Simulation summary

Task: estimate the r2SCAN result for α-gallium nitride.
Answer: unit cell volume (Z = 2) 46.73 Å³

Q: What does MS2 give for RhCu2Al [P4/mmm]?
A: The unit cell volume is 50.00 Å³, the number of atoms in the cell is 4 and the volume per atom is 12.50 Å³.

Q: What does mBEEF give for CoHgS2 [R-3m]?
A: The unit cell volume (hexagonal axes, 12 atoms) is 223.1 Å³.

Task: estimate the r2SCAN+rVV10 result for CrNbP3 [C2/m].
Answer: unit cell volume (40 atoms) 569.6 Å³

Task: estimate the HSE06 result for Nb2GaAl3 [R-3m].
Answer: unit cell volume (hexagonal axes) 279.6 Å³, number of atoms in the cell 18 and volume per atom 15.53 Å³

Q: What does r2SCAN give for Nb10Mo [C2/m]?
A: The unit cell volume is 390.6 Å³ and the number of formula units Z is 2.

Q: What does GFN1-xTB (tight binding) give for SnGe2 [Imm2]?
A: The unit cell volume (Z = 4) is 320.5 Å³.

Task: estimate the r2SCAN result for GeSi2N4 [Pm].
Answer: unit cell volume (Z = 2) 154.6 Å³

Task: estimate the r2SCAN result for S4Ta3 [P63/m].
Answer: unit cell volume 269.3 Å³ and number of atoms in the cell 14

Q: What does r2SCAN give for bismuth(III) oxide [P-3m1]?
A: The unit cell volume is 76.60 Å³ and the number of atoms in the cell is 5.

Q: What does r2SCAN+rVV10 give for Li2O6RbSc3 [P63/mmc]?
A: The unit cell volume (24 atoms) is 274.8 Å³.

Task: estimate the PET-MAD-S 1.6 (machine-learned potential) result for AuBiIn [R-3m].
Answer: unit cell volume (hexagonal axes, Z = 6) 466.3 Å³ and volume per atom 25.91 Å³

Q: What does LDA give for AlIrLi2O4 [P2/m]?
A: The unit cell volume is 69.06 Å³, the number of atoms in the cell is 8 and the volume per atom is 8.633 Å³.

Task: estimate the r2SCAN result for As2MnY6 [P-62m].
Answer: unit cell volume (Z = 1) 232.4 Å³

Q: What does r2SCAN give for CdHg2MgS4 [I-42m]?
A: The unit cell volume is 399.4 Å³ and the number of formula units Z is 2.

Q: What does SevenNet-0+D3(BJ) (machine-learned potential) give for α-quartz GeO2 [P3221]?
A: The unit cell volume is 122.4 Å³, the number of atoms in the cell is 9 and the volume per atom is 13.59 Å³.